DFT results

r2SCAN+rVV10 with HSE06 band edges gives a Fe-on-Mg substitution in MgCd₄Te₅ [#119] an E_ZPL (electron capture, initial charge +1) of 1.36 eV, a lattice relaxation energy for electron capture by the +1 charge state of 0.15 eV, a mean phonon energy ħω for electron capture at q = +1 of 21 meV, a lower bound on the electron–phonon coupling strength (Huang–Rhys S) for electron capture at defect charge +1 of 7.0, a classical activation energy for non-radiative electron capture by a centre of charge +1 of 2.50 eV and an emission peak energy for radiative electron capture in charge state +1 of 1.21 eV.
r2SCAN+rVV10 with HSE06 band edges gives a Sn-on-Sb substitution in stibioclaudetite (SbAsO₃) an E_ZPL (electron capture, initial charge 0) of 2.85 eV, a lattice relaxation energy for electron capture by the 0 charge state of 0.78 eV, a mean phonon energy ħω for electron capture at q = 0 of 61 meV, a lower bound on the electron–phonon coupling strength (Huang–Rhys S) for electron capture at defect charge 0 of 12.7, a classical activation energy for non-radiative electron capture by a centre of charge 0 of 1.38 eV and an emission peak energy for radiative electron capture in charge state 0 of 2.07 eV.
r2SCAN+rVV10 with HSE06 band edges predicts that a Fe-on-Ti substitution in alpha-titanium nitride bromide (remark: further charges may be stable) has a ZPL (h⁺ capture at q = -1) of 0.82 eV, a Franck–Condon shift for hole capture at charge -1 of 0.48 eV, an avg. phonon energy (h⁺ capture at q = -1) of 60 meV, a Huang–Rhys factor (lower bound) for hole capture in the -1 charge state of 8.1 and a classical barrier for nonradiative hole capture in charge state -1 of 0.06 eV.
r2SCAN with HSE06 band edges gives an Al-on-Mg substitution in BiMg₂O₂(PO₄) [#62] (4c site (0.4, 0.25, 0.19)) (remark: further charges may be stable) a ZPL (h⁺ capture at q = 0) of 3.90 eV, a Franck–Condon shift for hole capture at charge 0 of 1.42 eV, an avg. phonon energy (h⁺ capture at q = 0) of 43 meV, a Huang–Rhys factor (lower bound) for hole capture in the 0 charge state of 33.4, a classical barrier for nonradiative hole capture in charge state 0 of 1.08 eV and a PL band maximum ħω_max for radiative capture of a VBM hole in charge state 0 of 2.48 eV.
r2SCAN+rVV10 with HSE06 band edges predicts that interstitial As in K3BAs2 [C2/c] (remark: further charges may be stable) has an E_ZPL (electron capture, initial charge 0) of 0.68 eV, a lattice relaxation energy for electron capture by the 0 charge state of 0.37 eV, a mean phonon energy ħω for electron capture at q = 0 of 32 meV, a lower bound on the electron–phonon coupling strength (Huang–Rhys S) for electron capture at defect charge 0 of 11.3 and a classical activation energy for non-radiative electron capture by a centre of charge 0 of 0.06 eV.
r2SCAN with HSE06 band edges gives a native Ti interstitial in HfTi₃O₈ [#2] (remark: further charges may be stable) a ZPL (h⁺ capture at q = +3) of 2.39 eV, a Franck–Condon shift for hole capture at charge +3 of 1.01 eV, an avg. phonon energy (h⁺ capture at q = +3) of 70 meV, a classical barrier for nonradiative hole capture in charge state +3 of 0.48 eV and a PL band maximum ħω_max for radiative capture of a VBM hole in charge state +3 of 1.39 eV.
r2SCAN+rVV10 with HSE06 band edges predicts that a Cr-on-In substitution in zincblende indium monoarsenide [#216] has an E_ZPL (electron capture, initial charge +1) of 0.27 eV, a lattice relaxation energy for electron capture by the +1 charge state of 0.17 eV, a mean phonon energy ħω for electron capture at q = +1 of 19 meV, a lower bound on the electron–phonon coupling strength (Huang–Rhys S) for electron capture at defect charge +1 of 8.9 and a classical activation energy for non-radiative electron capture by a centre of charge +1 of 0.02 eV.
r2SCAN+rVV10 with HSE06 band edges gives a Ca vacancy defect in SrCa₂Te₃ [#71] an E_ZPL (electron capture, initial charge -1) of 1.77 eV, a lattice relaxation energy for electron capture by the -1 charge state of 0.31 eV, a mean phonon energy ħω for electron capture at q = -1 of 19 meV, a lower bound on the electron–phonon coupling strength (Huang–Rhys S) for electron capture at defect charge -1 of 16.2, a classical activation energy for non-radiative electron capture by a centre of charge -1 of 1.72 eV and an emission peak energy for radiative electron capture in charge state -1 of 1.46 eV.
r2SCAN+rVV10 with HSE06 band edges predicts that an In-on-W substitution in 2H-tungsten(IV) sulfide (remark: further charges may be stable) has an E_ZPL (electron capture, initial charge 0) of 1.13 eV, a lattice relaxation energy for electron capture by the 0 charge state of 0.05 eV, an emission peak energy for radiative electron capture in charge state 0 of 1.08 eV and a full width at half maximum of the emission band at 300 K for electron capture at charge 0 of 0.12 eV.
r2SCAN+rVV10 with HSE06 band edges gives a Te vacancy defect in BaYCuTe₂Se [#63] (remark: further charges may be stable) a ZPL (h⁺ capture at q = +1) of 0.76 eV, a Franck–Condon shift for hole capture at charge +1 of 0.55 eV, an avg. phonon energy (h⁺ capture at q = +1) of 13 meV, a Huang–Rhys factor (lower bound) for hole capture in the +1 charge state of 41.1 and a classical barrier for nonradiative hole capture in charge state +1 of 0.02 eV.
r2SCAN with HSE06 band edges gives a N-on-P substitution in alpha-iron tetraphosphide [#14] (atomic position 4e: 0.35, 0.11, 0.15) an E_ZPL (electron capture, initial charge +1) of 1.46 eV, a lattice relaxation energy for electron capture by the +1 charge state of 0.40 eV, a mean phonon energy ħω for electron capture at q = +1 of 37 meV, a lower bound on the electron–phonon coupling strength (Huang–Rhys S) for electron capture at defect charge +1 of 10.7, a classical activation energy for non-radiative electron capture by a centre of charge +1 of 0.70 eV and an emission peak energy for radiative electron capture in charge state +1 of 1.06 eV.
r2SCAN with HSE06 band edges gives a C-on-N substitution in zincblende aluminium nitride an E_ZPL (electron capture, initial charge 0) of 2.46 eV, a lattice relaxation energy for electron capture by the 0 charge state of 0.65 eV, a mean phonon energy ħω for electron capture at q = 0 of 81 meV and an emission peak energy for radiative electron capture in charge state 0 of 1.81 eV.